[SCAN+rVV10] BaPb2Te3 (P-3m1): cell volume V = 222.3 Å³, number of atoms in the cell = 6
[PBEsol] Ag2Al2SeS3 (C2, #5): cell volume V (16 atoms) = 343.3 Å³, volume per atom = 21.45 Å³
[PBE] GeHf2O6 (C222, #21): cell volume V = 403.4 Å³, number of atoms in the cell = 18
[r2SCAN] strontium titanium oxide SrTi3O7 (P21/m, #11): cell volume V (22 atoms) = 268.0 Å³
[r2SCAN] cesium tantalum sulfide Cs3TaS4 (I-43m, #217): cell volume V = 604.0 Å³, number of atoms in the cell = 16
[r2SCAN+SOC] palladium germanide PdGe (R-3m, #166): cell volume V (hexagonal axes, 12 atoms) = 209.6 Å³, volume per atom = 17.47 Å³
[r2SCAN+rVV10] potassium technetium chloride K2TcCl6 (Fm-3m, #225): cell volume V (36 atoms) = 916.2 Å³, volume per atom = 25.45 Å³
[HSE06] RaAgSCl (P4/nmm, #129): cell volume V (Z = 2) = 214.7 Å³
[HSE06] Co4Ni4AsP3 (I4mm, #107): cell volume V = 266.1 Å³, number of formula units Z = 2
[PBEsol] barium nickel sulfide BaNiS2 (P4/nmm, #129): cell volume V = 164.9 Å³, number of atoms in the cell = 8
[SG4] barium calcium selenide BaCa3Se4 (P4/mmm, #123): cell volume V = 225.4 Å³, number of formula units Z = 1, volume per atom = 28.17 Å³
[PBEsol] yttrium titanium niobium germanide Y2TiNb3Ge4 (C222, #21): cell volume V (20 atoms) = 377.3 Å³
[r2SCANh] gallium aluminum bismuth arsenide Ga16Al16BiAs31 (Fmm2, #42): cell volume V = 5873 Å³, number of atoms in the cell = 256
[PET-OMAD-S+D3(BJ) (machine-learned potential)] Sb4S2SeTe3 (Cm, #8): cell volume V = 524.4 Å³, number of atoms in the cell = 20
[r2SCAN] magnesium gold germanide Mg8Au2Ge (Immm, #71): cell volume V (Z = 2) = 428.3 Å³
[PBEsol] AgCu2GaS4 (Pmn21): cell volume V (Z = 2) = 300.3 Å³